{"formula": "ordered GaP0.5Sb0.5", "sg": "P3m1", "case": "P3m1 order with 50% unlike pairs", "xc": "HISS+SOC", "remark": "doubtful: it includes the strain energy of another functional's geometry", "energy relative to the P3m1 order with 25% unlike pairs [meV/atom]": 3.736}